Calculated properties

GGA-PBEsol run on In2BiS (space group Fddd) finished: unit cell volume = 830.8 Å³, number of atoms in the cell = 32
GGA-PBEsol run on CaLu₂O₄ (space group #63) finished: unit cell volume = 367.9 Å³, number of atoms in the cell = 28
r²SCAN+rVV10 run on Ti2AlB2 (space group P63/mmc) finished: unit cell volume (10 atoms) = 119.5 Å³
r²SCAN run on NaNi2Si2 (space group I4/mmm) finished: unit cell volume = 145.1 Å³, number of formula units Z = 2
GGA-PBEsol run on rutile NbO₂ finished: unit cell volume (6 atoms) = 69.83 Å³, volume per atom = 11.64 Å³
GGA-PBEsol run on HfZr3O8 (space group Amm2) finished: unit cell volume = 264.5 Å³, number of formula units Z = 2
r²SCAN run on Mg9Se8I2 (space group P-3m1) finished: unit cell volume = 432.1 Å³, number of atoms in the cell = 19, volume per atom = 22.74 Å³
r²SCAN run on Cs₂AuF (space group #63) finished: unit cell volume = 550.3 Å³, number of atoms in the cell = 16